Computed values

* hexagonal ScPtZn$_4$ (P6/mmm, no. 191): r²SCAN resistivity–mean free path product along the worst axis 13.1 ×10⁻¹⁶ Ω m²
* tetragonal YMg (P4/nmm, no. 129): r²SCAN resistivity–mean free path product along the worst axis 28.1 ×10⁻¹⁶ Ω m²
* triclinic Fe$_4$CoNi$_7$ (P$\bar{1}$, no. 2): r²SCAN resistivity–mean free path product along the worst axis 11.2 ×10⁻¹⁶ Ω m², spin polarisation of the current 84 %
* hexagonal Sc$_2$HfGa$_6$ (P6/mmm, no. 191): r²SCAN resistivity–mean free path product along the worst axis 24.1 ×10⁻¹⁶ Ω m²
* BaCuP2 (P2/m): r²SCAN resistivity–mean free path product along the worst axis 126 ×10⁻¹⁶ Ω m²
* Y4CuAu3 (Pmm2): r²SCAN resistivity–mean free path product along the worst axis 21.8 ×10⁻¹⁶ Ω m²
* orthorhombic Mo$_2$Ir$_5$Pd (Amm2, no. 38): r²SCAN resistivity–mean free path product along the worst axis 15.4 ×10⁻¹⁶ Ω m²
* monoclinic Au$_4$In$_3$Sn$_3$ (Cm, no. 8): r²SCAN resistivity–mean free path product along the worst axis 25.9 ×10⁻¹⁶ Ω m²
* rhombohedral Y$_2$SiTe (R$\bar{3}$m, no. 166): r2SCAN+rVV10 resistivity–mean free path product along the worst axis 90.5 ×10⁻¹⁶ Ω m²
* monoclinic La$_2$NiSiN (P2$_1$/m, no. 11): r²SCAN resistivity–mean free path product along the worst axis 87.8 ×10⁻¹⁶ Ω m²
* YRh2Sb (P21/m): r²SCAN resistivity–mean free path product along the worst axis 36.4 ×10⁻¹⁶ Ω m²
* orthorhombic YPd$_2$Al$_4$ (Pnma, no. 62): r²SCAN resistivity–mean free path product along the worst axis 50.2 ×10⁻¹⁶ Ω m²